Calculations on AsBa$_3$PS$_8$ [P3m1] with PBEsol+D3(BJ) yield a volume of the conventional unit cell of 316.7 Å³ and a number of atoms in the cell of 13.
With PBE+D3(BJ), we obtain for Cl$_4$I$_4$NbSb [Cmmm] a unit cell volume of 630.4 Å³ and a number of formula units Z of 2.